First-principles data

Formula & Symmetry & Case & Functional & Result \\
\hline
Ruddlesden-Popper Ba2SnO4 & I4/mmm & electrons & r2SCAN + SOC & Seebeck coefficient S at T = 900 K and doping concentration 1e+18 cm⁻³ -523 μV K⁻¹; Seebeck coefficient S at T = 900 K and doping concentration 1e+19 cm⁻³ -327 μV K⁻¹; Seebeck coefficient S at T = 900 K and doping concentration 1e+20 cm⁻³ -150 μV K⁻¹ \\
BaTeO$_4$ & P2$_1$/c & hole carriers & HSE06 + SOC & Seebeck coefficient S at T = 900 K and doping concentration 1e+18 cm⁻³ 813 μV K⁻¹; Seebeck coefficient S at T = 900 K and doping concentration 1e+19 cm⁻³ 615 μV K⁻¹; Seebeck coefficient S at T = 900 K and doping concentration 1e+20 cm⁻³ 417 μV K⁻¹; Seebeck coefficient S at T = 900 K and doping concentration 1e+21 cm⁻³ 223 μV K⁻¹ \\
AgNb$_3$O$_8$ & Ibam & free carriers (electrons) & r2SCAN + SOC & Seebeck coefficient S at T = 900 K and doping concentration 1e+18 cm⁻³ -727 μV K⁻¹; Seebeck coefficient S at T = 900 K and doping concentration 1e+19 cm⁻³ -529 μV K⁻¹; Seebeck coefficient S at T = 900 K and doping concentration 1e+20 cm⁻³ -331 μV K⁻¹; Seebeck coefficient S at T = 900 K and doping concentration 1e+21 cm⁻³ -140 μV K⁻¹ \\
Y$_2$Cu$_2$O$_2$TeSe & P4mm & hole carriers & r2SCAN + SOC & Seebeck coefficient S at T = 900 K and doping concentration 1e+18 cm⁻³ 732 μV K⁻¹; Seebeck coefficient S at T = 900 K and doping concentration 1e+19 cm⁻³ 535 μV K⁻¹; Seebeck coefficient S at T = 900 K and doping concentration 1e+20 cm⁻³ 341 μV K⁻¹; Seebeck coefficient S at T = 900 K and doping concentration 1e+21 cm⁻³ 161 μV K⁻¹ \\